Simulation summary

Calculations on Sc9Zr4Re23 (P31m, trigonal) with DFT-r2SCAN yield a mean atomic volume of 17 Å³ per atom.
With DFT-r2SCAN, we obtain for Cd4ZnHgSe5Te (Cm, monoclinic) ([001] axis strained uniaxially by -1.5%) a mean atomic volume of 29 Å³ per atom.
With r²SCAN+rVV10, we obtain for ordered W0.5Mo0.5S2 (P-6m2, hexagonal) a mean atomic volume of 18 Å³ per atom.
With PET-OMat-S (machine-learned potential), we obtain for Y2InS (R-3m, rhombohedral) a mean atomic volume of 25 Å³ per atom.
Calculations on MnMoN2 (R3m, rhombohedral) with DFT-r2SCAN yield a mean atomic volume of 10 Å³ per atom.
With PET-OMat-S (machine-learned potential), we obtain for Sm4SbSe3 (I4/mmm, tetragonal) (-2% biaxial strain parallel to (001)) a mean atomic volume of 26 Å³ per atom.
With DFT-r2SCAN, we obtain for AgMgPt2O6 (Cmmm, orthorhombic) a mean atomic volume of 12 Å³ per atom.
With DFT-r2SCAN, we obtain for Ca4Au3Ge (Pmm2, orthorhombic) a mean atomic volume of 25 Å³ per atom.
Calculations on NdOsSi3 (I4mm, tetragonal) with DFT-r2SCAN yield a mean atomic volume of 18 Å³ per atom.
Calculations on Cd5ZnSSe5 (R3, rhombohedral) with DFT-PBEsol yield a mean atomic volume of 26 Å³ per atom.
With DFT-r2SCAN, we obtain for MnFe2Ge2 (Pmma, orthorhombic) a mean atomic volume of 14 Å³ per atom.
Calculations on PrSmTe3 (Pnma, orthorhombic) with DFT-r2SCAN yield a mean atomic volume of 33 Å³ per atom.
With EAM (force field), we obtain for Ta5Pd2 (I4/mmm, tetragonal) a mean atomic volume of 18 Å³ per atom.
Calculations on Hf6CoSe2 (P-62m, hexagonal) with r²SCAN+rVV10 yield a mean atomic volume of 18 Å³ per atom.
Calculations on BiSb3O9 (P21/m) with DFT-r2SCAN yield a mean atomic volume of 13 Å³ per atom.
With r²SCAN+rVV10, we obtain for elpasolite Cs2NaLuCl6 (Fm-3m, cubic) a mean atomic volume of 29 Å³ per atom.